Simulation summary

Ge1 O5 Sr3 (P4/ncc, tetragonal), N atom occupying an O lattice site (N_O), at (x, y, z) = (0.16, 0.58, 0.4), Wyckoff 16g / r2SCAN with HSE06 band edges / emission width at 300 K (electron capture at charge 0) 0.63 eV
Ca-Au-Zn compound CaAu4Zn (Cmcm, orthorhombic) / r²SCAN / volume 19.3 Å³ per atom
C6H4N10S2Zn (C2/c), holes / HSE06+SOC (remark: The holes are so heavy that they may hop rather than move in bands, which the calculation assumes) / highest power factor over relaxation time (300 K) 7.0 ×10¹⁰ W/(m K² s) / highest power factor over relaxation time (600 K) 8.9 ×10¹⁰ W/(m K² s) / highest power factor over relaxation time (900 K) 8.4 ×10¹⁰ W/(m K² s)
Al2 S4 Te1 (I4/m, tetragonal) / r²SCAN / mean Bader basin volume (Al) 5.3 Å³ / mean Bader basin volume (Te) 32.3 Å³ / mean Bader basin volume (S) 31.1 Å³
Rh-Ni-Pt-Al compound Rh4NiPtAl6 (C2/m, monoclinic) / MACE-MPA-0 (machine-learned potential) (remark: without LO-TO splitting) / top optical phonon 328 cm⁻¹
Cs3IrF6 (C2/m) / HSE / calculated band gap 4.68 eV
Ba1 Mo4 O16 P2 (I-42m, tetragonal), Ta atom occupying a Mo lattice site (Ta_Mo) / r2SCAN with HSE06 band edges / transition level above valence band (+1/0) 0.96 eV / transition level below conduction band (+1/0) 2.26 eV / transition level above valence band (0/-1) 2.60 eV / transition level below conduction band (0/-1) 0.61 eV
CdBr2/HfNI bilayer / r2SCAN+rVV10 with HSE06 band edges (remark: this method failed a lab check: barrier for holes) / hole barrier from the lower sheet into the upper 2.71 eV
La4NiAu (P21/m) / r²SCAN / nearest neighbours (La–Ni) 2.84 Å / nearest neighbours (La–Au) 3.04 Å
sodium thallium niobium sulfide Na2TlNbS4 (Fmm2, orthorhombic) / r2SCAN+rVV10 / mean electron mass 1.50 electron masses
Rh2Bi3 (R-3c) / r²SCAN / volume 24.1 Å³ per atom
BaAgPuO5 (C2/c) / r2SCAN+U / mean Bader basin volume (Ag) 21.4 Å³ / mean Bader basin volume (Ba) 25.9 Å³ / mean Bader basin volume (Pu) 13.2 Å³ / mean Bader basin volume (O) 15.4 Å³
Ca-La-Au compound Ca3La2Au4 (P2_1/c, monoclinic) / r²SCAN / states at Fermi level with spin-orbit coupling 0.73 per eV per atom
copper gold germanide Cu6AuGe2 (P-62m, hexagonal) / r²SCAN / width of hyperbolic range 0.00 eV / mean interband ε2 from 800 to 2500 nm 64
sodium copper protactinium selenide NaCuPaSe3 (Cmcm, orthorhombic) / r²SCAN / largest spin moment within a sphere 0.98 μB
C4H6N4O3S2 (P-1, triclinic), 6 GPa / DD-r2SCANH / calculated band gap 5.37 eV
Th2Zn2In (Cmmm) / r²SCAN / states at Fermi level with spin-orbit coupling 0.65 per eV per atom
magnesium nickel tungsten oxide MgNiW2O8 (P1, triclinic) / r2SCAN+U / mean electron mass 7.20 electron masses
cobalt rhodium silicide Co2RhSi2 (P4/mbm, tetragonal) / r²SCAN / largest spin moment within a sphere 0.57 μB / mean spin splitting in the top 1 eV of filled states 0.067 eV / mean spin splitting in the bottom 1 eV of empty states 0.094 eV / best other order less best altermagnet 1.0 meV per magnetic atom
Y-Ru-Ga compound Y6Ru2Ga (Immm, orthorhombic) / r²SCAN / volume 25.3 Å³ per atom
VPd2 (Cmcm), on the lattice of VCu2 / GGA-PBEsol (remark: without LO-TO splitting) / top optical phonon 332 cm⁻¹
Ag2 O4 P1 (I4/mmm, tetragonal) / r²SCAN / mean on site force constant (Ag) 107 N/m / mean on site force constant (P) 842 N/m / mean on site force constant (O) 291 N/m
HfTiN (Hf content 50%) (Fm-3m, cubic), random substitutional alloy / r²SCAN / volume 10.6 Å³ per atom
Ge1 N2 O1 Si1 (Cm, monoclinic), (001) biaxial strain, ε = +0.5% / HSE / calculated band gap 5.36 eV
SrTi4(PO4)6 (R-3) / r²SCAN / hydrostatic bulk modulus 63.2 GPa
F6 Ge1 Sn2 (P-1, triclinic), hole transport / r2SCAN+SOC / Seebeck coefficient at 300 K (doping 1e+18 per cm³) 644 μV/K / Seebeck coefficient at 300 K (doping 1e+19 per cm³) 446 μV/K / Seebeck coefficient at 300 K (doping 1e+20 per cm³) 251 μV/K / Seebeck coefficient at 300 K (doping 1e+21 per cm³) 77 μV/K
C16H14CaN2O4 (C2/c) / r2SCAN+rVV10 / electron mass (at 2° from the normal to the bc plane) 4.2 m_e / electron mass (at 2° from c) 9.9 m_e
As3 La2 Pd4 Te1 (P-4m2, tetragonal) / r²SCAN / colour CIELAB (L*) 72 / colour CIELAB (a*) 1 / colour CIELAB (b*) -2 / colour CIELAB (C*) 3
Mn-Al compound MnAl2 (I4/mmm, tetragonal), double counting: fixed, bands: r2scan, kelvin: 600 / r2SCAN+DMFT at 600 K with a fixed double counting, paramagnetic / paramagnet's gap by DMFT 0.0 eV / paramagnet's largest lasting local moment along one axis by DMFT 1.22 μB / largest instantaneous local moment along one axis by DMFT 2.18 μB
Na2CrSbTe4 (P2/m) / r2SCAN+rVV10 shifted to the HSE06 gap / refractive index at long wavelengths 3.76 / electronic permittivity 14.1 / refractive index at 589 nm 4.69 / birefringence at long wavelengths 0.735 / birefringence at 589 nm 1.465 / onset of direct absorption at 1 per μm 0.61 eV
SbI3 on SnS / r2SCAN+rVV10 with HSE06 band edges (remark: this method failed a lab check: barrier for holes) / hole barrier from the lower sheet into the upper 1.313 eV
Ca-La-Mg compound Ca2LaMg5 (I4/mmm, tetragonal) / r²SCAN / mean Bader basin volume (Ca) 17.8 Å³ / mean Bader basin volume (La) 34.6 Å³ / mean Bader basin volume (Mg) 32.2 Å³